Computed values

compound & symmetry & functional & result \\
\hline
Tl$_{2}$MgCr$_{3}$F$_{12}$ & R$\bar{3}$m & r²SCAN+U & μ$_{0M}$ 0.42 T; spin polarization P at the Fermi energy 100 % \\
RbPu3O9 & P-1 & r²SCAN+U & μ$_{0M}$ 0.35 T; spin polarization P at the Fermi energy 100 % \\
lithium hexafluoromanganate(IV) (Li$_{2}$MnF$_{6}$) & P$\bar{3}$m1 & r²SCAN+U & μ$_{0M}$ 0.39 T \\
Tl3UF8 & I4/mmm & r²SCAN+U & μ$_{0M}$ 0.051 T \\